First-principles data

When hexagonal In2SeS (space group P-6m2, No. 187) is calculated with PBE+D3(BJ), the unit-cell volume is 221.2 Å³, the number of formula units Z is 2 and the volume per atom is 27.66 Å³.

When delafossite copper indium oxide is calculated with PET-OMat-S+D3(BJ) (machine-learned potential), the cell volume (hexagonal axes, Z = 3) is 166.9 Å³ and the volume per atom is 13.91 Å³.

We ran GGA-PBEsol on rhombohedral cesium lead tribromide (space group R-3c, No. 167) and found that its cell volume V (hexagonal axes) is 1181 Å³ and its number of formula units Z is 6.

We ran r²SCAN on Ag2AuSb (space group Cmcm) and found that its volume of the conventional unit cell (16 atoms) is 331.2 Å³.